crystal & space group & functional & remark & result \\
\hline
Pd$_3$Ga & P6$_3$/mmc & DFT (PBEsol) & - & unit cell volume (8 atoms) 115.1 Å³ \\
BaPdZn$_3$ & Pm-3m & r2SCAN meta-GGA & - & unit cell volume (Z = 1) 117.0 Å³ \\
CeS & Fm-3m & PET-OMat (a learned potential that was trained on PBE), at its own relaxed structure and not DFT's & - & cell volume 184.7 Å³; number of formula units Z 4; volume per atom 23.09 Å³ \\
Cd$_2$Zn$_8$S$_8$TeSe & Pm & PET-MAD-S 1.6 (machine-learned potential) & - & unit-cell volume 436.7 Å³; number of formula units Z 1; volume per atom 21.84 Å³ \\
In$_3$GaP$_3$As & Cm & HSE06 hybrid DFT & - & cell volume V (16 atoms) 399.0 Å³ \\
ilmenite MgSnO$_3$ & - & r2SCAN meta-GGA & - & volume of the unit cell (hexagonal axes, 30 atoms) 338.6 Å³; volume per atom 11.29 Å³ \\
InLiO & P4/mmm & AM05 & - & volume of the unit cell (3 atoms) 39.90 Å³ \\
Cd$_2$AsCl & P3m1 & PET-OMat-S (machine-learned potential) & - & unit cell volume (Z = 1) 124.9 Å³ \\
BaTeO$_3$ & P2$_1$/m & r2SCAN+rVV10 & - & unit cell volume 183.2 Å³; number of formula units Z 2 \\
MgV2Se4 & P2/c & r2SCAN+rVV10 & - & cell volume V (Z = 4) 574.0 Å³; volume per atom 20.50 Å³ \\
YFe$_2$Zn & R3m & PET-OMat-S (machine-learned potential) & - & cell volume (hexagonal axes) 207.1 Å³; number of formula units Z 3 \\
RuCuAl$_2$ & P4/mmm & DFT-LDA & - & unit cell volume 51.11 Å³; number of formula units Z 1 \\
Rb$_2$Si$_4$O$_9$ & P6$_3$/m & r2SCAN+rVV10 & - & cell volume 371.7 Å³; number of formula units Z 2; volume per atom 12.39 Å³ \\
LiNGeO & R-3 & r2SCAN meta-GGA & - & unit-cell volume (hexagonal axes) 961.7 Å³; number of atoms in the cell 72 \\
fluorite-type NpH$_2$ & - & CHGNet 0.3.0 (machine-learned potential) & not the ground state & unit-cell volume (Z = 4) 143.7 Å³ \\
MgFeAg$_2$ & I4/mmm & r2SCAN meta-GGA & - & conventional cell volume 259.5 Å³; number of formula units Z 4 \\